Simulation summary

[r²SCAN+rVV10] TiRe(100) on a lead polonide (100) substrate (remark: this method failed a lab check: work of separation): ideal work of separation = 2.39 J m-2
[r2SCAN meta-GGA] NiMg2O3 [C2/m]: G = 124 GPa, modulus of elasticity in tension = 304 GPa
[r²SCAN+U] SrNpP2O8 [Cmce]: O 2p orbital occupancy per atom = 5.0, centroid of the occupied O 2p PDOS (E_VBM = 0) = -3.04 eV
[r²SCAN+rVV10] niobium(110) on a copper(110) substrate, lattice match 4: ideal work of separation = 3.52 J m-2, smallest cross-interface atomic separation = 2.49 angstrom, contact potential = 0.104 eV
[r2SCAN meta-GGA] Ba2CuGa [P21/m]: mean imaginary part of the interband dielectric function from 800 to 2500 nm = 24
[r2SCAN meta-GGA] La2ScAlO [P4/mmm]: La 5d orbital occupancy per atom = 2.2, centre of gravity of the occupied La 5d states with respect to the Fermi energy = -1.63 eV, La 4f orbital occupancy per atom = 0.1, centre of gravity of the occupied La 4f states with respect to the Fermi energy = -1.68 eV, Sc 3d orbital occupancy per atom = 1.5, centre of gravity of the occupied Sc 3d states with respect to the Fermi energy = -1.79 eV
[r2SCAN meta-GGA] lead chlorapatite (Pb5P3O12Cl): m* of holes parallel to the (001) plane = 1.6 mₑ, hole mass parallel to the c-axis = 1.2 mₑ
[r²SCAN+rVV10] TaTe2Br6 [P-1]: linear pressure coefficient of Eg = -130 meV/GPa, computed band-gap deformation potential dE_g/d ln V = 1.70 eV, computed direct band gap deformation potential ∂Eg,dir/∂ln V = 1.82 eV, bulk modulus = 13.1 GPa
[r2SCAN meta-GGA] KNaV2O6 [C2/c], at 300 K: cubic anharmonic force as a percentage of the harmonic force at classical thermal displacements = 16, four-phonon percentage of the total scattering rate of heat-carrying phonons = 24, percentage contribution of tunneling to thermal conductivity = 19
[r²SCAN+rVV10] amorphous silicon phosphorus oxide (Si0.81P0.19O2.095) (remark: a learned potential made the glass): density d = 2.30 g/cm^3
[optB88-vdW] Ga2Zn2YSr [P-3m1]: DOS within ~0.2 eV of EF = 0.396 states/eV per atom
[r2SCAN meta-GGA] Mg2FeCo3 [R-3m]: resistivity–mean free path product along the worst axis = 9.68 ×10⁻¹⁶ Ω m², degree of spin polarization of the current = 63 %